DFT-HSE06 gives CuTeSe₄ [P2/c, monoclinic] a calculated energy band gap of 0.00 eV. DFT-HSE06 gives BaAlBO₃F₂ [P6₃/m, hexagonal] a high-frequency dielectric constant ε_∞ of 2.61, a refractive index (RI) of 1.61, an optical anisotropy Δn of 0.040, a sub-bandgap reflectance of 0.055 and an electronic part of the polarisability (α_el) of 8.07 Å³ per formula unit.